First-principles data

Crystal	Space group	System	Theory	Result
Sr2In2O5	C2/m	(100) surface, 4.8 Å film	mBEEF	surface ionization energy 4.2 eV
LaGeBO₅ stillwellite	P3₁	holes	r2SCAN + spin-orbit coupling	(S²σ/τ)_max at T = 300 K 16 ×10¹⁰ W/(m K² s); (S²σ/τ)_max at T = 600 K 21 ×10¹⁰ W/(m K² s); (S²σ/τ)_max at T = 900 K 22 ×10¹⁰ W/(m K² s)